Computed values

Compound & Symmetry & Theory & Result \\
\hline
CsBaZnBr$_5$ & C2/c, No. 15 & r²SCAN+rVV10 shifted to the HSE06 gap & refractive index at 589 nm nearly parallel to a* 1.72; refractive index n for 589 nm light polarised at 3° to the c axis 1.73; n$_b$(589 nm) 1.74 \\
BaGdAgSe3 & Cmcm & r²SCAN+rVV10 shifted to the HSE06 gap & index of refraction for a-polarized light (589 nm) 2.84; n$_b$(589 nm) 2.75; refractive index n in the crystallographic c direction at λ = 589 nm 2.81 \\
Sc$_3$RhS$_6$ & R$\bar{3}$, No. 148 & r²SCAN shifted to the HSE06 gap & ordinary-ray index of refraction at a wavelength of 589 nm 3.01; refractive index n in the crystallographic c direction at λ = 589 nm 4.26 \\
Cs$_2$Pt(IO$_3$)$_6$ & R$\bar{3}$, No. 148 & r²SCAN shifted to the HSE06 gap & ordinary-ray index of refraction at a wavelength of 589 nm 2.07; refractive index n in the crystallographic c direction at λ = 589 nm 2.13 \\
Fr$_2$CaBr$_4$ & I4/mmm, No. 139 & r²SCAN+rVV10 shifted to the HSE06 gap & ordinary-ray index of refraction at a wavelength of 589 nm 1.73; refractive index n in the crystallographic c direction at λ = 589 nm 1.74 \\
AlVSbO$_6$ & P4$_2$nm, No. 102 & r²SCAN+U shifted to the HSE06 gap & ordinary-ray index of refraction at a wavelength of 589 nm 2.13; refractive index n in the crystallographic c direction at λ = 589 nm 2.25 \\
RbNaPtCl6 & P312 & r²SCAN+rVV10 shifted to the HSE06 gap & ordinary-ray index of refraction at a wavelength of 589 nm 1.84; refractive index n in the crystallographic c direction at λ = 589 nm 1.83 \\
Na4ZnU3N8 & R-3m & r²SCAN shifted to the HSE06 gap & ordinary-ray index of refraction at a wavelength of 589 nm 2.95; refractive index n in the crystallographic c direction at λ = 589 nm 2.29 \\
BiAlSe$_3$ & Ama2, No. 40 & r²SCAN+rVV10 shifted to the HSE06 gap & index of refraction for a-polarized light (589 nm) 3.32; n$_b$(589 nm) 3.26; refractive index n in the crystallographic c direction at λ = 589 nm 3.30 \\
Zr$_3$Sn$_2$S$_8$ & C2/m, No. 12 & r²SCAN+rVV10 shifted to the HSE06 gap & refractive index at 589 nm in a direction 6° from the a axis 3.95; refractive index at 589 nm nearly normal to the ab plane 3.68; n$_b$(589 nm) 3.74 \\
Rb$_2$HgPuCl$_6$ & P$\bar{1}$, No. 2 & r²SCAN+rVV10 shifted to the HSE06 gap & refractive index n for 589 nm light polarised at 46° to the c axis 1.52; n$_b$(589 nm) 1.65; refractive index at 589 nm in a direction 42° from the a axis 1.78 \\
RbLiTlF$_5$ & C2/c, No. 15 & r²SCAN shifted to the HSE06 gap & refractive index n for 589 nm light polarised at 13° to the c axis 1.47; refractive index at 589 nm in a direction 37° from the a axis 1.49; n$_b$(589 nm) 1.49 \\
WMo$_2$Te$_6$ & P$\bar{6}$m2, No. 187 & r²SCAN shifted to the HSE06 gap + SOC & ordinary-ray index of refraction at a wavelength of 589 nm 4.95; refractive index n in the crystallographic c direction at λ = 589 nm 3.76 \\
K$_2$DyTmSe$_4$ & P2/m, No. 10 & r²SCAN+rVV10 shifted to the HSE06 gap & refractive index n for 589 nm light polarised normal to (001) 2.31; n$_b$(589 nm) 2.47; index of refraction for a-polarized light (589 nm) 2.48 \\
MgMnV4O12 & P1 & r²SCAN+U shifted to the HSE06 gap & refractive index n for 589 nm light polarised at 24° to the c axis 2.52; refractive index at 589 nm in a direction 26° from the a axis 2.69; 589 nm refractive index along an indicatrix axis inclined at 38° to b 2.72 \\
zirconolite (CaZrTi$_2$O$_7$) & C2/c, No. 15 & r²SCAN shifted to the HSE06 gap & refractive index at 589 nm in a direction 7° from the a axis 2.16; n$_b$(589 nm) 2.23; refractive index at 589 nm nearly normal to the ab plane 2.27 \\
Bi3In4S10 & P-1 & r²SCAN shifted to the HSE06 gap & refractive index n for 589 nm light polarised at 20° to the c axis 3.56; 589 nm refractive index along an indicatrix axis inclined at 14° to b 3.71; refractive index at 589 nm nearly parallel to a* 3.83 \\
thallium(I) molybdate & C2, No. 5 & r²SCAN shifted to the HSE06 gap & refractive index n for 589 nm light polarised at 17° to the c axis 2.19; n$_b$(589 nm) 2.19; refractive index at 589 nm in a direction 19° from the a axis 2.26 \\
Cu4GeP8 & I41/a & r²SCAN shifted to the HSE06 gap & ordinary-ray index of refraction at a wavelength of 589 nm 4.48; refractive index n in the crystallographic c direction at λ = 589 nm 4.62 \\
In2CrTiF8 (indium chromium titanium fluoride) & P-1, no. 2 & r²SCAN+U+rVV10 shifted to the HSE06 gap & n(589 nm, E nearly ⊥ ac) 1.93; refractive index at 589 nm in a direction 16° from the a axis 2.04; refractive index n for 589 nm light polarised at 13° to the c axis 2.23 \\
Fe$_7$Ti$_5$O$_{18}$ & P1, No. 1 & r²SCAN+U shifted to the HSE06 gap & refractive index n for 589 nm light polarised at 42° to the c axis 2.36; refractive index at 589 nm in a direction 42° from the a axis 2.49; 589 nm refractive index along an indicatrix axis inclined at 49° to b 2.57 \\
BaGe(BO$_3$)$_2$ & R$\bar{3}$, No. 148 & r²SCAN shifted to the HSE06 gap & ordinary-ray index of refraction at a wavelength of 589 nm 1.76; refractive index n in the crystallographic c direction at λ = 589 nm 1.70 \\
ZnBeI$_4$ & I222, No. 23 & r²SCAN+rVV10 shifted to the HSE06 gap & index of refraction for a-polarized light (589 nm) 2.13; n$_b$(589 nm) 2.04; refractive index n in the crystallographic c direction at λ = 589 nm 2.04 \\
CsCu$_2$SnCl$_8$ & P$\bar{1}$, No. 2 & r²SCAN+rVV10 shifted to the HSE06 gap & refractive index n for 589 nm light polarised at 31° to the c axis 1.81; 589 nm refractive index along an indicatrix axis inclined at 35° to b 1.87; refractive index at 589 nm in a direction 28° from the a axis 2.12 \\